First-principles data

Crystal	Space group	Case	Functional	Remark	Result
monoclinic Sr2CaWO6	-	W-site Ni (Ni_W)	r2SCAN with HSE06 band edges	further charges may be stable	zero phonon line (electron capture at charge -1) 2.93 eV; relaxation energy (electron capture at charge -1) 0.83 eV; mean phonon energy (electron capture at charge -1) 59 meV; lower bound on the Huang Rhys factor (electron capture at charge -1) 14.0; classical barrier to nonradiative capture (electron capture at charge -1) 1.33 eV; emission peak if radiative (electron capture at charge -1) 2.10 eV
Ca4FeN4	Ibca, orthorhombic	-	r2SCAN meta-GGA	-	energy above hull 0.0 meV/atom; cohesive energy 4.49 eV/atom; density 3.43 g/cm³
Ba2Sb3AsBi2	P1, triclinic	-	DFT (PBEsol)	-	calculated band gap 0.00 eV
Ba4ZnIn	P4/mmm, tetragonal	-	r2SCAN+rVV10	-	log moment slope with log volume 1.19; hydrostatic bulk modulus 15.4 GPa
non-crystalline Co0.63W0.1B0.27	-	-	r2SCAN meta-GGA	a learned potential made the glass	harmonic heat capacity (500 K) 0.398 J/(g K); harmonic heat capacity (600 K) 0.406 J/(g K)
FrCrF6	C2/m, monoclinic	-	r2SCAN+U	-	energy above hull 0.0 meV/atom; density 4.40 g/cm³; formation energy with spin-orbit coupling -2.606 eV/atom
AgGa2Ge	P4/mmm	on the lattice of MgGa2Ge	PBEsol+D3(BJ)	-	calculated band gap 0.00 eV
C16H17N	P21, monoclinic	-	r2SCAN+rVV10	-	elastic constant (C11) 13.5 GPa; elastic constant (C12) 8.5 GPa; elastic constant (C13) 6.7 GPa; elastic constant (C22) 12.8 GPa; elastic constant (C23) 5.4 GPa; elastic constant (C33) 24.5 GPa
HfRu(110)/MgMoN2(0001)	-	-	r2SCAN+rVV10 with HSE06 band edges	this method failed a lab check: a barrier's change between two metals on one substrate	electron barrier 1.55 eV; hole barrier -0.27 eV
itsiite (Ba2CaSi4B2O14)	-	-	r2SCAN meta-GGA	-	shear modulus 48 GPa; Young's modulus 122 GPa
TiNb3O6(11-20)/monoclinic BiVO4(11-1)	-	-	r2SCAN+rVV10	-	work of separation 0.657 J/m²; shortest distance across 2.20 Å; interface dipole 0.732 eV
HgSnPo	P4/nmm, tetragonal	-	r2SCAN+rVV10	-	interband ε2 (0.5 eV) 7.3; interband ε2 (0.75 eV) 23; interband ε2 (1 eV) 55; interband ε2 (1.25 eV) 84; interband ε2 (1.5 eV) 44; interband ε2 (2 eV) 31
Sr3RhTi2O9	P-3m1, trigonal	-	r2SCAN meta-GGA	-	magnetisation 0.065 T; spin polarisation at Fermi level -100 %
Pt2CuAgGa4	Pm	-	HSE12s	-	density of states within about 0.2 eV of the Fermi level 0.220 states/eV per atom
C13H13NOSe	P-1	-	r2SCAN+rVV10	-	distance to the next valence band 0.07 eV
C15H17N3O5	P21	-	r2SCAN+rVV10 shifted to the HSE06 gap	-	refractive index at 589 nm (at 43° from c) 1.57; refractive index at 589 nm (along b) 1.67; refractive index at 589 nm (at 25° from a) 1.84
In2NAs	R3m, rhombohedral	in the unit cell of In2NP	r2SCAN+SOC	-	density of states within about 0.2 eV of the Fermi level 0.137 states/eV per atom
Zr4Mo2Sn3C3	C2/c, monoclinic	-	r2SCAN meta-GGA	-	energy of formation -0.57 eV per atom
NbNi5Cu2	I4/mmm, tetragonal	-	r2SCAN meta-GGA	-	volume 11.5 Å³ per atom
ZrTaC	C2/m, monoclinic	-	r2SCAN meta-GGA	-	field gradient Vzz (Zr) 3.31 ×10²¹ V/m²; field gradient's asymmetry (Zr) 0.39; quadrupole coupling size (Zr) 14.1 MHz; highest NQR line (Zr) 4.12 MHz; field gradient Vzz (Ta) 7.66 ×10²¹ V/m²; field gradient's asymmetry (Ta) 0.58
RhGeO4	Cmmm	+1% uniaxial strain along [010]	r2SCAN meta-GGA	-	volume 10.0 Å³ per atom
PdGa3Sn (010) surface	P21/m, monoclinic	5.8 Å thick film	HSEsol	doubtful	density of states within about 0.2 eV of the Fermi level 0.315 states/eV per atom
Ca3Sm2UP6	C2/m, monoclinic	-	HSE06 hybrid DFT	4f levels left out	calculated least direct gap 1.31 eV
Y3GeS2	P-3m1, trigonal	-	r2SCAN meta-GGA	-	shear modulus 52.9 GPa; Young's modulus 130 GPa; Poisson ratio 0.23; density 4.89 g/cm³; hydrostatic bulk modulus 79.9 GPa; universal anisotropy index 0.52